Simulation summary

At the HSE06 + SOC level, hole transport in ilmenite-type LiNbO3 (#148) shows a thermoelectric power (TEP) at 600 K with doping of 1e+18 per cubic centimetre of 822 uV/K, a thermoelectric power (TEP) at 600 K with doping of 1e+19 per cubic centimetre of 623 uV/K, a thermoelectric power (TEP) at 600 K with doping of 1e+20 per cubic centimetre of 425 uV/K and a thermoelectric power (TEP) at 600 K with doping of 1e+21 per cubic centimetre of 230 uV/K.

At the r2SCAN level, the 119Sn Mössbauer spectrum of Ca2Rh4GaSn3 (#115) shows a ⟨δ⟩ relative to CaSnO3 or SnO2 of 1.69 mm/s.